Calculated properties

At the r2SCAN meta-GGA level, InPd4Zn8 (space group Pmm2, #25) shows a spectral width of the hyperbolic regime of 0.00 eV and an average interband ε₂ between 800 and 2500 nm of 48.

According to r2SCAN meta-GGA, CaMg9Pd3 (space group C2/m, #12) has a shear modulus μ of 25.4 GPa, a Young's modulus of 66.4 GPa, a Poisson's coefficient ν of 0.31, a density of 3.64 g/cm^3, a bulk modulus of elasticity of 56.7 GPa and an A^U of 1.3.